[r²SCAN] In2AlAs3 [Cmc21], (110) surface, 8.2 Å film: surface electron affinity = 3.77 eV
[r²SCAN] HfTa₂Sn [#11]: imaginary dielectric function ε2 (interband only) at 3 eV = 14, imaginary dielectric function ε2 (interband only) at 5 eV = 13
[r²SCAN] Rb₂Pb₂Si₂O₇ [#164]: electron effective mass m* = 0.58 mₑ
[r²SCAN] Ca₄O₃F₂ [#12], T/K = 300: median velocity of phonons carrying heat along the best-conducting direction = 2.8 km/s, median phonon lifetime (heat-carrying modes, κ_max direction) = 4.2 ps
[r²SCAN] Y₆Ga₂Al [#189]: Ga-site Vzz = 5.22 ×10²¹ V/m², η of the EFG at Ga = 0.00, Ga quadrupolar coupling magnitude = 21.6 MHz, highest zero-field quadrupole resonance frequency of the Ga nuclei = 10.8 MHz, Al-site Vzz = -0.85 ×10²¹ V/m², η of the EFG at Al = 0.00
[r²SCAN] AgInGa₄ [#12]: imaginary dielectric function ε2 (interband only) at 0.5 eV = 232, imaginary dielectric function ε2 (interband only) at 0.75 eV = 146, imaginary dielectric function ε2 (interband only) at 1 eV = 86, imaginary dielectric function ε2 (interband only) at 1.25 eV = 57, imaginary dielectric function ε2 (interband only) at 1.5 eV = 41, imaginary dielectric function ε2 (interband only) at 2 eV = 27
[r²SCAN] KZnPO₄ (potassium zinc orthophosphate) [#33]: hull distance = 10 meV atom⁻¹, cohesive energy = 4.75 eV/atom, calculated density = 3.26 g cm⁻³
[r2SCAN+rVV10] Cs₅TlBr₆ [#12]: average Cs Bader charge = 0.83 e, average Tl Bader charge = 0.68 e, average Br Bader charge = -0.81 e
[r²SCAN] Zr₂Ni₆Zn [#12]: hyperbolic window width = 0.00 eV, average interband ε₂ between 800 and 2500 nm = 57
[r²SCAN] La₂PdPtAl₂ [#26]: real relative permittivity (n² − k²) at 633 nm = -1.4, ε2 at 633 nm = 17
[r2SCAN+U] double perovskite Ca₂CrTaO₆, T/K = 300: κL,a = 6.9 W m-1 K-1, κ_lat (b axis) = 6.4 W m-1 K-1, lattice thermal conductivity along the c axis = 7.0 W m-1 K-1
[HSE] Nb2MoAl9 [C2/m]: density of electronic states g(E) within roughly 0.4 eV on either side of the Fermi level = 0.116 states/eV per atom, spin polarisation in the vicinity of the Fermi level = 13.25 %, largest atomic spin magnetic moment = 0.560 Bohr magnetons